First-principles data

Formula	Symmetry	Method	Result
Ba2InAuAs2	P-6m2	PBEsol	unit-cell volume 171.4 Å³; number of atoms in the cell 6
Ba5Au4	#64	r2SCAN	unit-cell volume (Z = 4) 1294 Å³; volume per atom 35.95 Å³